At the r²SCAN+rVV10 level, Fm-3m BaF2(111) on Fm-3m CoSi2(111) (remark: this method missed its lab check) shows a total (electronic + ionic) out-of-plane dielectric constant of the film of 7.40.